monoclinic ZnC4H2O4·2H2O (No. 9)
functional: r2SCAN+rVV10
volume of the conventional unit cell: 605.2 Å³
number of formula units Z: 4
volume per atom: 8.900 Å³

monoclinic LiIr2O3(OH)3 (No. 8)
functional: r2SCAN+D4
volume of the conventional unit cell (Z = 2): 224.6 Å³

tetragonal HfRhCuSi2 (No. 119)
functional: r2SCAN
volume of the conventional unit cell: 145.1 Å³
number of formula units Z: 2

alpha-arsenic triselenide
functional: r2SCAN+rVV10
volume of the conventional unit cell (Z = 4): 523.0 Å³

cubic Cu3HgC (No. 221)
functional: PBE
volume of the conventional unit cell (5 atoms): 64.42 Å³

tetragonal TaIr (No. 141)
functional: HSE06
volume of the conventional unit cell: 126.5 Å³
number of formula units Z: 4
volume per atom: 15.82 Å³

trigonal TiSSe (No. 164)
functional: rVV10
volume of the conventional unit cell: 125.8 Å³
number of atoms in the cell: 6

rock-salt mercury telluride
functional: PBEsol
volume of the conventional unit cell (Z = 4): 217.0 Å³

tetragonal BaPbCl4 (No. 123)
functional: r2SCAN
volume of the conventional unit cell: 184.4 Å³
number of formula units Z: 1
volume per atom: 30.73 Å³

tetragonal InGa2As3 (No. 119)
functional: r2SCAN+rVV10
volume of the conventional unit cell: 291.5 Å³
number of formula units Z: 2

tetragonal Cd2SnGeP4 (No. 82)
functional: OFR2
volume of the conventional unit cell: 379.3 Å³
number of atoms in the cell: 16
volume per atom: 23.70 Å³

tetragonal Cu2CdI4 (No. 121)
functional: r2SCAN+rVV10
volume of the conventional unit cell: 448.4 Å³
number of formula units Z: 2

cubic W7Mo (No. 229)
functional: r2SCAN
volume of the conventional unit cell: 254.2 Å³
number of formula units Z: 2
volume per atom: 15.89 Å³

tetragonal RuO2F2 (No. 92)
functional: r2SCAN
volume of the conventional unit cell (20 atoms): 237.6 Å³

tetragonal CaAgSn2 (No. 129)
functional: SOGGA
volume of the conventional unit cell (8 atoms): 187.6 Å³

AgCu2Ga (P4/mmm)
functional: BLYP
volume of the conventional unit cell (Z = 1): 61.86 Å³
volume per atom: 15.46 Å³

orthorhombic CaZnGa (No. 44)
functional: PBEsol
volume of the conventional unit cell (12 atoms): 241.6 Å³
volume per atom: 20.13 Å³

cubic TiNb3H8 (No. 221)
functional: PBEsol
volume of the conventional unit cell: 89.97 Å³
number of atoms in the cell: 12

CaLaPt2 (Amm2)
functional: r2SCAN
volume of the conventional unit cell: 192.0 Å³
number of formula units Z: 2

Ca2SbF (Pmmn)
functional: r2SCAN
volume of the conventional unit cell (8 atoms): 202.8 Å³
volume per atom: 25.35 Å³

pseudobrookite-type trititanium pentoxide
functional: r2SCAN
volume of the conventional unit cell: 369.3 Å³
number of formula units Z: 4

tetragonal ThNCl (thorium nitride chloride) (No. 129)
functional: r2SCAN
volume of the conventional unit cell (6 atoms): 117.2 Å³

orthorhombic MoSSe (No. 51)
functional: r2SCAN+D3(BJ)
volume of the conventional unit cell (Z = 4): 230.1 Å³
volume per atom: 19.18 Å³

monoclinic Y2HfSiO7 (No. 8)
functional: PBEsol
volume of the conventional unit cell (Z = 2): 316.7 Å³

CePa4 (P4/nmm)
functional: r2SCAN
volume of the conventional unit cell: 245.5 Å³
number of formula units Z: 2

tetragonal Zr4ReZn3 (No. 123)
functional: r2SCAN
volume of the conventional unit cell: 146.7 Å³
number of formula units Z: 1
volume per atom: 18.34 Å³

Sc5Ag4Sn (P4/mmm)
functional: LDA
volume of the conventional unit cell (Z = 1): 192.0 Å³

orthorhombic La2RhPtGa6 (No. 38)
functional: PBEsol
volume of the conventional unit cell: 389.5 Å³
number of atoms in the cell: 20
volume per atom: 19.47 Å³

tetragonal AuCu2Zn (No. 139)
functional: PET-MAD-S 1.6 (machine-learned potential)
volume of the conventional unit cell (8 atoms): 108.6 Å³

SnSiO4 (P-421m)
functional: PBEsol
volume of the conventional unit cell (12 atoms): 118.6 Å³

Zr31InGa16 (Fmm2)
functional: r2SCAN
volume of the conventional unit cell: 3911 Å³
number of atoms in the cell: 192
volume per atom: 20.37 Å³

MoSi2-type Ti2Pd (I4/mmm)
functional: r2SCAN
volume of the conventional unit cell: 95.56 Å³
number of formula units Z: 2